Computed values

Sr₃CoC₃N₃ (space group P6₃/m) by SevenNet-l3i5 (machine-learned potential) -> unit cell volume (Z = 2) 360.5 Å³, volume per atom 18.02 Å³